## intermetallic Nb3VRh4In2 [Amm2, No. 38]
r²SCAN results
excess enthalpy over a mechanical mixture of I4/mmm V2Rh2In and I4/mmm Nb2Rh2In: 21.21 meV per atom